Calculated properties

Crystal; Space group; Method; E above hull [meV per atom]; E_coh [eV atom⁻¹]; Electronic DOS g(E_F) [per eV per atom]; Bare Sommerfeld coefficient [mJ/(mol K²)]; Mass per unit volume [g/cm^3]; Heat of formation with spin-orbit effects included [eV atom⁻¹]
intermetallic Pd₈Pt₂Ag; C2/m; DFT-r2SCAN; 17; 4.29; 1.30; 33.8; 13.42; -0.023
La4CoAu; C2/c; DFT-r2SCAN; 75; 4.25; 0.98; 13.86; 7.23; -0.284